First-principles data

According to PBEsol, with independent particles, the molybdenum rhenium nitride MoReN (space group P6_3mc) (gap: HSE06, wavelength: 365, period: 100, width: 30, height: 150) has a film's refractive index n at 365 nm of 4.07 and a film's extinction coefficient k at 365 nm of 3.03.